DFT results

O$_8$Si$_3$Ti (space group P2/m); SevenNet-0 (machine-learned potential); unit cell volume 104.0 Å³; number of formula units Z 1
Li2GeSiO5 (space group Cm); r2SCAN+rVV10; volume of the conventional unit cell 247.5 Å³; number of atoms in the cell 18
CdK$_5$P (space group P-6m2); DFT (r2SCAN); cell volume (Z = 1) 369.7 Å³; volume per atom 52.81 Å³
AlGeS (space group R-3m); r2SCAN+D4; volume of the conventional unit cell (hexagonal axes, 18 atoms) 400.3 Å³